Computed values

Within SCAN, YCu (Pm-3m) is found to have a cell volume V of 40.92 Å³, a number of atoms in the cell of 2 and a volume per atom of 20.46 Å³.
scandium indium aluminum nitride (ScInAl₂N₄) (I4̄, #82) was studied in MACE-MPA-0 (machine-learned potential), where its volume of the unit cell equals 202.6 Å³ and its number of formula units Z equals 2.
Within MACE-MPA-0 (machine-learned potential), strontium zirconium titanium oxide (Sr₂ZrTiO₆) (P4mm, #99) is found to have a cell volume V (10 atoms) of 136.8 Å³.
strontium manganese germanide (SrMn₂Ge) (Cmcm, #63) was studied in DFT-r2SCAN, where its cell volume (Z = 4) equals 352.0 Å³.
Within DFT-r2SCAN, LiGe₂N₃ (Cmc2₁, #36) is found to have a unit cell volume of 266.9 Å³, a number of atoms in the cell of 24 and a volume per atom of 11.12 Å³.
Cd₄STe₃ (P4̄3m, #215) was studied in DFT-r2SCAN (remark: doubtful), where its cell volume V equals 260.7 Å³, its number of formula units Z equals 1 and its volume per atom equals 32.59 Å³.
Within DFT-PBEsol, Cu₂MnTeO₆ (R3, #146) is found to have a unit-cell volume (hexagonal axes) of 312.9 Å³ and a number of atoms in the cell of 30.
Within r2SCAN-L, intermetallic CuCd₂ (Fm3̄m, #225) is found to have a unit-cell volume (12 atoms) of 247.1 Å³.